DFT results

Calculations on zinc-blende aluminum nitride with SevenNet-0 (machine-learned potential) yield a unit cell volume of 85.19 Å³, a number of formula units Z of 4 and a volume per atom of 10.65 Å³.
Calculations on Br3Co2Cs8S5 (space group Cm, #8) with r²SCAN+rVV10 yield a unit cell volume (36 atoms) of 1338 Å³ and a volume per atom of 37.18 Å³.
With r²SCAN+rVV10, we obtain for sodium arsenide (space group P63/mmc, #194) a unit cell volume of 193.7 Å³ and a number of atoms in the cell of 8.
With PBE+U, we obtain for B4C8EuSm (space group P4/mmm, #123) a unit cell volume of 142.4 Å³ and a number of formula units Z of 1.
Calculations on BrClCs2I4Ti (space group Cm, #8) with optB88-vdW yield a unit cell volume of 711.4 Å³ and a number of formula units Z of 2.
With PBE, we obtain for TaVO5 (space group Pmn21) a unit cell volume (14 atoms) of 186.7 Å³.
Calculations on Nb7V (space group P2/m, #10) with PET-OMAD-S (machine-learned potential) yield a unit cell volume of 136.1 Å³, a number of atoms in the cell of 8 and a volume per atom of 17.01 Å³.
Calculations on Hf2SSe2Te (space group Cm) with PBE+D3(BJ) yield a unit cell volume of 301.6 Å³ and a number of formula units Z of 2.
Calculations on Co4CuNi3 (space group C2/m, #12) with PBEsol yield a unit cell volume (16 atoms) of 167.7 Å³ and a volume per atom of 10.48 Å³.
Calculations on wurtzite GaAs (space group P63mc) with SCAN yield a unit cell volume (Z = 2) of 91.26 Å³.
With rVV10, we obtain for 1T-TaS2 (space group P-3m1) a unit cell volume (3 atoms) of 59.84 Å³.
Calculations on AgLaO3 (space group Pm-3m, #221) with SevenNet-l3i5 (machine-learned potential) yield a unit cell volume (5 atoms) of 69.29 Å³.
Calculations on CaCl4Cs2 (space group I4/mmm, #139) with PBE yield a unit cell volume (14 atoms) of 517.2 Å³ and a volume per atom of 36.94 Å³.
Calculations on gadolinium calcium oxyborate (space group Cm, #8) with r²SCAN+rVV10 yield a unit cell volume of 445.3 Å³, a number of formula units Z of 2 and a volume per atom of 12.37 Å³.
With PBEsol, we obtain for O3Y4 (space group I4/mmm, #139) a unit cell volume (14 atoms) of 221.9 Å³.
Calculations on CuInS3Sr (space group Cmcm, #63) with r2SCAN yield a unit cell volume of 500.5 Å³, a number of formula units Z of 4 and a volume per atom of 20.85 Å³.
With r2SCAN, we obtain for Sr4As2S (space group I-42d) a unit cell volume (Z = 4) of 821.0 Å³ and a volume per atom of 29.32 Å³.
Calculations on AcMo2NaO8 (space group I-4, #82) with r2SCAN yield a unit cell volume of 349.9 Å³, a number of formula units Z of 2 and a volume per atom of 14.58 Å³.
Calculations on As3Ga4InN2 (space group R3m, #160) with mBEEF yield a unit cell volume (hexagonal axes) of 574.0 Å³ and a number of atoms in the cell of 30.
Calculations on As3Fe2TiZr3 (space group Amm2, #38) with HSE06 yield a unit cell volume of 301.3 Å³ and a number of formula units Z of 2.
Calculations on AuMgPdZn (space group F-43m, #216) with r²SCAN-L yield a unit cell volume of 252.8 Å³ and a number of formula units Z of 4.
With PBE, we obtain for C4NiTa3 (space group Immm, #71) a unit cell volume (Z = 2) of 165.6 Å³ and a volume per atom of 10.35 Å³.
With r²SCAN+rVV10, we obtain for α-BaP2Zn2 a unit cell volume (20 atoms) of 417.4 Å³ and a volume per atom of 20.87 Å³.
Calculations on Hf3Pt (space group Pm-3n, #223) with LDA yield a unit cell volume of 147.6 Å³ and a number of formula units Z of 2.